Simulation summary

formula, space group, theory, remark, result
ZnMn3O7, "R-3, #148", MACE-MPA-0 (machine-learned potential), -, cell volume V (hexagonal axes) 752.9 Å³; number of formula units Z 6
RbKCaSnO4, "P2/m, #10", PBEsol+D3, -, unit cell volume 119.9 Å³; number of atoms in the cell 8
Mn5Ge3C, "P63/mcm, #193", r²SCAN, -, cell volume 223.9 Å³; number of atoms in the cell 18
Mg2OS, "I-42d, #122", LDA, -, unit cell volume 253.1 Å³; number of formula units Z 4
cubic NO2, -, MACE-MPA-0+D3(BJ) (machine-learned potential), -, volume of the conventional unit cell (36 atoms) 521.6 Å³
TaNbVRu, "F-43m, #216", r²SCAN, -, unit cell volume 250.2 Å³; number of formula units Z 4
Ir4CoCu4Al7, "Cmm2, #35", r²SCAN, doubtful, cell volume (32 atoms) 423.6 Å³
Ta5Se2, "I4/mmm, #139", rev-vdW-DF2, -, volume of the unit cell 263.4 Å³; number of formula units Z 2
BaSc2HfO6, "R32, #155", GGA-PBE, -, volume of the conventional unit cell (hexagonal axes) 405.2 Å³; number of atoms in the cell 30; volume per atom 13.51 Å³
Hg2CrOF5, "P31, #144", PBE+U, -, volume of the conventional unit cell (Z = 3) 408.2 Å³
Cu3Rh4Ge2, "P-3m1, #164", GGA-PBEsol, -, unit cell volume (Z = 1) 115.8 Å³
CaLaAlS4, "P21/m, #11", HSE, -, unit cell volume 329.1 Å³; number of atoms in the cell 14
CdZn2O3, "Fmmm, #69", LDA, -, conventional cell volume (Z = 4) 251.0 Å³
LiRhZnSn, "F-43m, #216", r2SCAN+rVV10, -, cell volume (Z = 4) 239.5 Å³; volume per atom 14.97 Å³
Ba2NbTe4, P21/m, r2SCAN+rVV10, -, unit-cell volume (Z = 2) 537.9 Å³
Ga2AlN3, "Cm, #8", AM05, -, conventional cell volume 268.0 Å³; number of atoms in the cell 24
rock salt CuCl, -, GGA-PBE, -, cell volume (Z = 4) 135.2 Å³
Mg2Sb3I, C2/c, r2SCAN+rVV10, -, cell volume V (24 atoms) 794.6 Å³
GaAl2, "I4/mmm, #139", GGA-PBE, -, unit cell volume 102.0 Å³; number of atoms in the cell 6; volume per atom 17.00 Å³
ZrHfNiSi3, "Amm2, #38", r²SCAN, -, volume of the conventional unit cell (12 atoms) 194.8 Å³; volume per atom 16.23 Å³
InAlAsSb, P-4m2, r²SCAN, -, volume of the conventional unit cell (8 atoms) 230.0 Å³
TlAgTe, P4/nmm, r²SCAN, -, unit cell volume (6 atoms) 178.4 Å³
La7Zn, "Fm-3m, #225", mBEEF, -, unit-cell volume (32 atoms) 1030 Å³
antifluorite Rb2Te, -, GGA-PBE, -, unit cell volume (Z = 4) 636.5 Å³
CaZnO2, "R3m, #160", rigid-ion Morse (force field), -, unit cell volume (hexagonal axes) 178.8 Å³; number of formula units Z 3; volume per atom 14.90 Å³
BaSi2, "Pnma, #62", GGA-PBEsol, -, unit cell volume (Z = 8) 672.9 Å³; volume per atom 28.04 Å³
TiTe5, "Cmcm, #63", r2SCAN+rVV10, -, unit cell volume 766.6 Å³; number of atoms in the cell 24
Mg2InSbN4, Pmn21, HSE, -, volume of the conventional unit cell (Z = 2) 221.3 Å³
FeIr2, Fmmm, r²SCAN, -, cell volume 163.1 Å³; number of atoms in the cell 12
La5Pb3S, "P63/mcm, #193", r²SCAN, -, conventional cell volume 579.2 Å³; number of atoms in the cell 18
LiAg7, "Fm-3m, #225", GFN1-xTB (tight binding), -, volume of the unit cell 589.2 Å³; number of atoms in the cell 32
Be5S4Te, "I-4m2, #119", GGA-PBE, -, conventional cell volume 320.1 Å³; number of formula units Z 2